Calculated properties

Na3TbHfO5 in P2/c by r²SCAN → formation energy per atom -2.91 eV per atom
Ag2CdGeTe4 in I-4, mobile holes (h⁺) by r2SCAN + SOC (remark: The undoped crystal's own electrons and holes change the coefficient by 10 μV/K or more up to 10¹⁸ per cm³ at 300 K, up to 10¹⁹ at 600 K and up to 10²⁰ at 900 K, and the second set's often at heavier doping and lower temperature too. Those values, of which some even have their sign reversed, hang on the gap, and on giving electrons and holes the same relaxation time. r2SCAN usually makes a gap too narrow. HSE06 gives these bands a gap of 0.61 eV) → Seebeck coefficient at 900 K and a carrier concentration of 1e+18 cm⁻³ -48 μV K⁻¹, Seebeck coefficient at 900 K and a carrier concentration of 1e+19 cm⁻³ 84 μV K⁻¹, Seebeck coefficient at 900 K and a carrier concentration of 1e+20 cm⁻³ 222 μV K⁻¹, Seebeck coefficient at 900 K and a carrier concentration of 1e+21 cm⁻³ 93 μV K⁻¹
BiGaO3 in Pcca, (010)-plane biaxial strain: +1.5%, cell clamped out of plane by r²SCAN → theoretical lowest direct band-gap energy E_dir 2.442 eV
SrTiSiO5 in C2/c, point defect V_{Sr} by HSE06 (remark: further charges may be stable) → (+4/+2) defect level above the top of the valence band 0.86 eV, (+4/+2) defect level below the bottom of the conduction band 3.67 eV, (+2/-2) defect level above the top of the valence band 1.24 eV, (+2/-2) defect level below the bottom of the conduction band 3.28 eV